[r2SCAN+rVV10 with HSE06 band edges] L12 PaIr3(100)/tetragonal LaCuOS(001) interface (remark: this method failed a lab check: a barrier's change between two metals on one substrate): electron barrier height = 1.81 eV, hole barrier height = 1.05 eV
[r2SCAN with HSE06 band edges] PdTe contact to β-Ga2O3(001) (remark: this method failed its lab check): electron barrier height = 1.40 eV, hole barrier height = 2.78 eV
[r2SCAN with HSE06 band edges] AuCu contact to GaAs(001) (remark: this method failed its lab check): electron barrier height = 0.66 eV, hole barrier height = 0.57 eV
[r2SCAN+rVV10 with HSE06 band edges] Rh(001) on LaScO3(010) (orthorhombic perovskite structure): electron barrier height = 3.16 eV
[r2SCAN+rVV10 with HSE06 band edges] P42/mnm TaO2(100) on Fm-3m Mg2Sn(111) (remark: this method failed a lab check: a barrier's change between two metals on one substrate): electron barrier height = 0.39 eV, hole barrier height = -0.35 eV
[r2SCAN+rVV10 with HSE06 band edges] monolayer ZrS2 on NbN(100) (remark: this method failed a lab check: a barrier's change between two contacts, against spectra): electron barrier height = 0.325 eV, hole barrier height = 1.66 eV
[r2SCAN+rVV10 with HSE06 band edges] D03 LaMg3(111)/hexagonal BN(0001) interface (remark: this method failed a lab check: a barrier's change between two metals on one substrate): electron barrier height = 0.813 eV, hole barrier height = 4.70 eV
[r2SCAN with HSE06 band edges] TiZn2 contact to InGaP2(001) (remark: this method failed its lab check): electron barrier height = 0.75 eV, hole barrier height = 0.98 eV
[r2SCAN+rVV10 with HSE06 band edges] cubic NbC(100)/α-Li2O(111) interface (remark: this method failed a lab check: a barrier's change between two metals on one substrate): electron barrier height = 3.81 eV, hole barrier height = 2.86 eV
[r2SCAN+rVV10 with HSE06 band edges] monolayer MoSe2 on HfN(100) (remark: this method failed a lab check: a barrier's change between two contacts, against spectra): electron barrier height = 0.461 eV, hole barrier height = 1.34 eV